DFT results

| Formula | Symmetry | Theory | Volume of the unit cell (8 atoms) [Å³] |
|---|---|---|---|
| Hg4SSe2Te | P2/m | PET-MAD-S 1.6 (machine-learned potential) | 195.4 |